PdFeCa2O6 (C2/m)
functional: HSE06
calculated minimum direct band gap: 0.41 eV

MnCd6O8 (Fm-3m)
functional: r²SCAN+U
largest site-resolved magnetic moment: 2.75 μ_B
volume magnetization μ0M: 0.00 T
magnetic energy difference ΔE = E_other − EFM (lowest-energy other order): -3 meV per magnetic atom

CuTiGe2 (100) surface (P4/nmm), CuTiGe2-terminated, with CuTiGe2 beneath
functional: r²SCAN
work function: 4.6 eV

CuCs3F6 (P-1)
functional: HISS
minimum optical phonon frequency ω_min at the Γ point (imaginary modes negative): 29.61 cm-1